BaGaPt<sub>4</sub> (space group F-43m, no. 216) was studied in HSE06, where its unit cell volume equals 459.9 Å³ and its number of formula units Z equals 4.

Within PET-OMat-S (machine-learned potential), AlNi<sub>2</sub>Y (space group P4/mmm, no. 123) is found to have a unit cell volume (4 atoms) of 62.21 Å³.

Within r2SCAN, CaN<sub>3</sub>Ta<sub>4</sub> (space group R-3m, no. 166) is found to have a unit cell volume (hexagonal axes) of 320.6 Å³, a number of formula units Z of 3 and a volume per atom of 13.36 Å³.

Within PBE, Be3CuO4 (space group Amm2) is found to have a unit cell volume of 135.4 Å³ and a number of formula units Z of 2.

FePbGe (space group P42/mcm) was studied in r2SCAN, where its unit cell volume equals 228.1 Å³ and its number of formula units Z equals 4.

KO<sub>3</sub>Ru (space group Cmcm, no. 63) was studied in r2SCAN, where its unit cell volume equals 267.6 Å³ and its number of atoms in the cell equals 20.

AgIn<sub>2</sub>Ni<sub>3</sub> (space group P6/mmm, no. 191) was studied in SG4, where its unit cell volume (Z = 1) equals 98.55 Å³.

GaS (space group P-6m2) was studied in optB88-vdW, where its unit cell volume (Z = 4) equals 178.2 Å³ and its volume per atom equals 22.28 Å³.

Within r²SCAN+rVV10, C<sub>11</sub>H<sub>16</sub>BrN (space group P2<sub>1</sub>, no. 4) is found to have a unit cell volume (58 atoms) of 541.1 Å³ and a volume per atom of 9.330 Å³.

Within PBE, AlIn<sub>3</sub>O<sub>6</sub> (space group Cm, no. 8) is found to have a unit cell volume of 254.8 Å³, a number of formula units Z of 2 and a volume per atom of 12.74 Å³.

Within PET-MAD-S 1.6 (machine-learned potential), LiMg2Ga (space group Fm-3m) is found to have a unit cell volume of 288.3 Å³ and a number of atoms in the cell of 16.

MgHfIrAl (space group F-43m) was studied in PET-OMAD-S (machine-learned potential), where its unit cell volume (16 atoms) equals 260.0 Å³.

Na4Mg2Bi2Sb3 (space group P4/nmm) was studied in r2SCAN, where its unit cell volume equals 620.8 Å³, its number of atoms in the cell equals 22 and its volume per atom equals 28.22 Å³.

Within r2SCAN, Ba4Ca2NdAgHf8O24 (space group Pm) is found to have a unit cell volume of 552.4 Å³ and a number of atoms in the cell of 40.

Pb<sub>2</sub>SnY (space group Cmcm, no. 63) was studied in r2SCAN, where its unit cell volume (Z = 4) equals 459.0 Å³.

LaAg2In2 (space group I4/mmm) was studied in r2SCAN, where its unit cell volume (10 atoms) equals 244.5 Å³.

Within SCAN+rVV10, NiW (space group Pm-3m) is found to have a unit cell volume of 25.89 Å³ and a number of formula units Z of 1.

Xe (space group Fmmm) was studied in SCAN+rVV10, where its unit cell volume equals 516.9 Å³ and its number of atoms in the cell equals 8.

CoPZr<sub>2</sub> (space group Pmmn, no. 59) was studied in r2SCAN, where its unit cell volume (Z = 2) equals 132.2 Å³ and its volume per atom equals 16.53 Å³.

Within PBE, fcc Ag is found to have a unit cell volume (4 atoms) of 71.29 Å³ and a volume per atom of 17.82 Å³.

Within PET-OMAD-S (machine-learned potential), AgInSn (space group R-3m, no. 166) is found to have a unit cell volume (hexagonal axes, 18 atoms) of 427.8 Å³ and a volume per atom of 23.76 Å³.

Cr<sub>3</sub>Ta<sub>5</sub> (space group P4/mmm, no. 123) was studied in r2SCAN, where its unit cell volume (8 atoms) equals 124.2 Å³.

Within r2SCAN, L10 IrTa is found to have a unit cell volume of 31.66 Å³ and a number of formula units Z of 1.

B<sub>6</sub>Co<sub>20</sub>Ga<sub>3</sub> (space group Fm-3m, no. 225) was studied in r2SCAN, where its unit cell volume equals 1131 Å³ and its number of atoms in the cell equals 116.

Within MACE-MPA-0 (machine-learned potential), C<sub>3</sub>Ta<sub>2</sub>V (space group P-3m1, no. 164) is found to have a unit cell volume (6 atoms) of 63.02 Å³ and a volume per atom of 10.50 Å³.

Within WC, CrLiSe<sub>2</sub> (space group R-3m, no. 166) is found to have a unit cell volume (hexagonal axes) of 216.2 Å³ and a number of atoms in the cell of 12.

Cs<sub>2</sub>F<sub>5</sub>OTa (space group I4mm, no. 107) was studied in PBEsol, where its unit cell volume equals 386.9 Å³ and its number of formula units Z equals 2.

Within r²SCAN+rVV10, Hf2Ta3C3F (space group P-3m1) is found to have a unit cell volume of 238.5 Å³ and a number of atoms in the cell of 18.

Within PBEsol, TiSiO4 (space group P63mc) is found to have a unit cell volume (Z = 2) of 246.9 Å³.

Ba<sub>2</sub>Fe<sub>3</sub>NaO<sub>7</sub> (space group P-42<sub>1</sub>m, no. 113) was studied in r²SCAN+U, where its unit cell volume equals 398.8 Å³ and its number of atoms in the cell equals 26.

Within PBE, GeIn<sub>2</sub>Na<sub>2</sub>Se<sub>6</sub> (space group Cc, no. 9) is found to have a unit cell volume of 1343 Å³, a number of formula units Z of 4 and a volume per atom of 30.53 Å³.

Within rMS-RPBEl, GaScIn2N4 (space group Cmmm) is found to have a unit cell volume of 189.6 Å³ and a number of formula units Z of 2.